Computed values

Rb8O3F2 in C2/m by r²SCAN+rVV10 shifted to the HSE06 gap -> static index of refraction (electronic only) 1.70, high-frequency dielectric constant 2.88, n(589 nm) 1.91, long-wavelength birefringence 0.050, Δn(589 nm) 0.184, direct optical absorption onset E_onset at 1 μm⁻¹ 2.12 eV
TlInSnCl6 in P312 by r²SCAN+rVV10 shifted to the HSE06 gap -> static index of refraction (electronic only) 1.92, high-frequency dielectric constant 3.67, n(589 nm) 1.98, long-wavelength birefringence 0.037, Δn(589 nm) 0.038, Abbe number 20